Computed values

Compound; Symmetry; Method; Remark; Excess enthalpy over a mechanical mixture of Imm2 BaAgAlGa2 and Imm2 BaAgAlSn2 [meV per atom]
Ba2Ag2Al2Ga3Sn; C2; BEEF-vdW; doubtful: it includes the strain energy of another functional's geometry; -11.11